Simulation summary

Q: What does HSE06 hybrid DFT give for LaCuAl<sub>2</sub>Ga in I4mm (-3% equibiaxial strain in (001))?
A: The volume is 18.9 Å³ per atom.